DFT results

Task: estimate the r2SCAN result for CuNb₁₃O₃₃ (C2/m).
Answer: volume of the unit cell 1336 Å³ and number of formula units Z 2

Task: estimate the PBEsol result for Cd4Zn2SeS5 (P3m1).
Answer: unit cell volume 279.9 Å³ and number of atoms in the cell 12

Q: What does BEEF-vdW give for La₂TbAl₆ (P6/mmm)?
A: The volume of the unit cell (9 atoms) is 209.4 Å³ and the volume per atom is 23.27 Å³.

Q: What does HISS give for Sn5SSe3Te (I4mm)?
A: The cell volume V is 563.9 Å³, the number of atoms in the cell is 20 and the volume per atom is 28.20 Å³.

Q: What does PBEsol give for K₅AgO₂Te (P4/mmm)?
A: The unit cell volume (Z = 1) is 263.1 Å³ and the volume per atom is 29.24 Å³.

Task: estimate the SCAN+rVV10 result for BiSb3Se6 (Pm).
Answer: conventional cell volume (Z = 1) 276.8 Å³

Q: What does PBEsol give for Rb₂PdSSe (Imm2)?
A: The unit cell volume (10 atoms) is 271.4 Å³.

Q: What does HSE12s give for In₅Sn (C2/m)?
A: The cell volume (12 atoms) is 321.2 Å³.

Q: What does PBEsol give for Y₂NiGe₂ (C2/m)?
A: The conventional cell volume is 383.8 Å³, the number of atoms in the cell is 20 and the volume per atom is 19.19 Å³.

Task: estimate the PBEsol result for SrPbHfTiO₆ (Pmmm).
Answer: unit cell volume (10 atoms) 128.7 Å³

Q: What does r2SCAN give for LuScFe₈B₂ (P6/mmm)?
A: The unit cell volume (12 atoms) is 150.6 Å³ and the volume per atom is 12.55 Å³.

Q: What does MACE-MPA-0 (machine-learned potential) give for LaAlO₃ (P6₃/mmc)?
A: The cell volume V (Z = 2) is 138.1 Å³ and the volume per atom is 13.81 Å³.

Task: estimate the PET-MAD-S 1.6 (machine-learned potential) result for Sc₃ZrSb₂ (P4̄m2).
Answer: unit cell volume (Z = 1) 140.2 Å³

Q: What does AM05 give for NaHS (P2₁/m)?
A: The unit cell volume (Z = 2) is 103.4 Å³.

Task: estimate the PBE result for TlGaSeTe (Fmmm).
Answer: cell volume (Z = 8) 975.9 Å³

Task: estimate the MACE-MPA-0 (machine-learned potential) result for LiFeAs₂O₇ (C2).
Answer: cell volume V 269.7 Å³ and number of atoms in the cell 22

Q: What does r2SCAN give for W₂AlGaS₈ (Cm)?
A: The conventional cell volume is 459.7 Å³, the number of formula units Z is 2 and the volume per atom is 19.16 Å³.

Q: What does r2SCAN give for MgRbCl₃ (Pm3̄m)?
A: The unit cell volume (Z = 1) is 124.5 Å³.

Task: estimate the PET-MAD-S 1.6 (machine-learned potential) result for Y₆Ga₆SeS₂ (C2/m).
Answer: unit cell volume 646.8 Å³ and number of formula units Z 2

Q: What does r2SCAN+D3(BJ) give for YLiSTe (R3̄m)?
A: The cell volume (hexagonal axes, Z = 6) is 590.4 Å³ and the volume per atom is 24.60 Å³.

Q: What does r2SCAN give for Nb₃As (Pm3̄n)?
A: The cell volume is 134.6 Å³ and the number of atoms in the cell is 8.

Task: estimate the r2SCAN result for Sc₃Co (P2₁2₁2₁).
Answer: cell volume V 322.4 Å³ and number of atoms in the cell 16

Task: estimate the PBEsol result for Y₂ScGaN₄ (Fmmm).
Answer: cell volume 794.7 Å³ and number of formula units Z 8

Task: estimate the r2SCAN result for Ho2Pd2Cd (P4/mbm).
Answer: cell volume (Z = 2) 214.6 Å³

Task: estimate the vdW-DF3-opt1 result for Ca₂PtSi (P2₁/m).
Answer: unit cell volume 189.5 Å³ and number of formula units Z 2

Task: estimate the PBE result for K2Ca2AsSb (P4mm).
Answer: cell volume 220.3 Å³ and number of formula units Z 1

Q: What does r2SCAN+rVV10 give for Rb₂LiCdBr₅ (Cmc2₁)?
A: The unit cell volume (Z = 4) is 1131 Å³ and the volume per atom is 31.43 Å³.

Q: What does HSE06 give for CaGeIn₄O₈ (R3m)?
A: The volume of the conventional unit cell (hexagonal axes) is 581.8 Å³ and the number of atoms in the cell is 42.

Task: estimate the r2SCAN+rVV10 result for NaLiIn₂Po₄ (I4̄).
Answer: volume of the conventional unit cell 613.4 Å³, number of formula units Z 2 and volume per atom 38.34 Å³

Q: What does PBEsol give for YCoRhB₂C (I4̄m2)?
A: The volume of the unit cell (12 atoms) is 134.9 Å³.

Q: What does B1WC give for MgMo₅Se₈ (F4̄3m)?
A: The cell volume (Z = 4) is 1169 Å³.

Q: What does r2SCAN give for LiLaGeO₄ (I4̄)?
A: The cell volume V is 181.9 Å³ and the number of formula units Z is 2.